formula	functional	remark	result
MoNi3/AlGaN2(000-1) Schottky junction	r2SCAN with HSE06 band edges	this method failed its lab check	n-type Schottky barrier 2.39 eV; p-type Schottky barrier 1.79 eV
fcc Pd(100) contact on triclinic Nb2Se9(001)	r2SCAN+rVV10 with HSE06 band edges	this method failed a lab check: a barrier's change between two metals on one substrate	n-type Schottky barrier 0.96 eV; p-type Schottky barrier 0.53 eV
cubic Ca(100) contact on orthorhombic Bi2TeO6(010)	r2SCAN+rVV10 with HSE06 band edges	this method failed a lab check: a barrier's change between two metals on one substrate	n-type Schottky barrier 1.15 eV; p-type Schottky barrier 1.81 eV
orthorhombic Cr3C2(101) contact on tetragonal GeO2(110)	r2SCAN+rVV10 with HSE06 band edges	this method failed a lab check: a barrier's change between two metals on one substrate	n-type Schottky barrier 0.10 eV; p-type Schottky barrier 3.65 eV
Hf2Si/Si(110) Schottky junction, with Sb segregation	r2SCAN with HSE06 band edges	this method failed its lab check	n-type Schottky barrier 0.27 eV; p-type Schottky barrier 0.85 eV
hexagonal SrAg5(10-10) contact on orthorhombic As2SO6(001)	r2SCAN+rVV10 with HSE06 band edges	this method failed a lab check: a barrier's change between two metals on one substrate	n-type Schottky barrier 1.97 eV; p-type Schottky barrier 3.75 eV
Rh(001)–ZnGa2O4(001) interface	r2SCAN+rVV10 with HSE06 band edges	-	n-type Schottky barrier 1.49 eV
Zn/CdS(0001) Schottky junction	r2SCAN with HSE06 band edges	this method failed a lab check: a barrier's change between two contacts on one III–V crystal; this method failed a lab check: a barrier's change between two nitrides or other such compounds on Si or Ge	n-type Schottky barrier 0.156 eV; p-type Schottky barrier 2.01 eV
Ti/GaSb(110) Schottky junction	r2SCAN with HSE06 band edges	this method failed a lab check: a barrier's change between two contacts on one III–V crystal; this method failed a lab check: a barrier's change between two nitrides or other such compounds on Si or Ge	n-type Schottky barrier 0.25 eV; p-type Schottky barrier 0.29 eV
Zn/BAs(110) Schottky junction	r2SCAN with HSE06 band edges	this method failed a lab check: a barrier's change between two contacts on one III–V crystal; this method failed a lab check: a barrier's change between two nitrides or other such compounds on Si or Ge	n-type Schottky barrier 1.57 eV; p-type Schottky barrier 0.195 eV
Bi(0001)–Ta2O5(110) interface	r2SCAN+rVV10 with HSE06 band edges	-	n-type Schottky barrier 2.10 eV
Pm-3m PdCu3(100) on P-3m1 ZrS2(0001)	r2SCAN+rVV10 with HSE06 band edges	this method failed a lab check: a barrier's change between two metals on one substrate	n-type Schottky barrier 0.23 eV; p-type Schottky barrier 1.44 eV
hexagonal Co(0001) contact on cubic BaF2(111)	r2SCAN+rVV10 with HSE06 band edges	this method failed a lab check: a barrier's change between two metals on one substrate	n-type Schottky barrier 2.90 eV; p-type Schottky barrier 5.93 eV
a-Ho0.7Si0.3O1.65/4H-SiC insulator-semiconductor interface	r2SCAN with hybrid band edges	a learned potential made the glass; this method failed a lab check: barrier for electrons; 4f levels left out	barrier height for electrons going from 4H-SiC to Ho0.7Si0.3O1.65 1.04 eV
a-Ta0.6Ti0.4O2.3/4H-SiC insulator-semiconductor interface	r2SCAN with hybrid band edges	a learned potential made the glass; this method failed a lab check: barrier for electrons	barrier height for electrons going from 4H-SiC to Ta0.6Ti0.4O2.3 0.003 eV
hcp Os(0001) contact on monoclinic Y2SiO5(11-1)	r2SCAN+rVV10 with HSE06 band edges	this method failed a lab check: a barrier's change between two metals on one substrate	n-type Schottky barrier 3.11 eV; p-type Schottky barrier 3.45 eV